Computed values

| crystal | symmetry | system | theory | remark | result |
|---|---|---|---|---|---|
| CH/HfS3 vdW heterojunction | - | - | HSE06 with r2SCAN's spin-orbit shift | unreliable, as it has next to no gap | calculated band gap Eg of HfS3 1.94 eV; calculated band gap Eg of CH 4.32 eV |
| CaPdBi(100) slab | #62 | - | r2SCAN | - | surface energy per unit area 0.80 J m⁻² |
| InGaO3(11-20) (P63/mmc)/PdSe2(001) (Pbca) junction | - | - | r2SCAN+rVV10 with HSE06 band edges | - | valence-band offset (InGaO3 minus PdSe2) -1.68 eV |
| MgHg4S5 | I-4m2 | - | r2SCAN and r2SCAN+rVV10 | - | ε_inf 8.32; ε_ionic 8.74; index of refraction 2.88; refractive index anisotropy (Δn) 0.177; R (below Eg) 0.235; electronic contribution to the polarizability 42.2 Å³ per formula unit |
| SrCaRuO4 | #107 | - | r2SCAN | - | modulus of rigidity (G) 73.7 GPa; E 190 GPa; Poisson's ratio (μ) 0.29; density ρ 5.28 g/cm³; bulk modulus −V(∂P/∂V) 152 GPa; Ranganathan–Ostoja-Starzewski anisotropy index 0.74 |
| TbOI | P4/nmm | - | r2SCAN+rVV10 | - | mh (∥ ab) 0.52 m_0; hole effective mass along c 2.3 m_0 |
| Sr7Cu16TiO24 | #8 | - | r2SCAN | - | V/N 12.9 Å³ per atom |
| CoNi5 | #189 | j: 1.0, double counting: fixed, bands: r2scan, kelvin: 600 | r2SCAN+DMFT at 600 K with J = 1 eV and a fixed double counting, paramagnetic | - | DMFT bandgap Eg in the PM phase 0.0 eV; maximum single-axis long-lived local moment of the paramagnetic phase from DMFT 1.27 μ_B; largest equal-time local moment along one axis in DMFT 1.75 μ_B |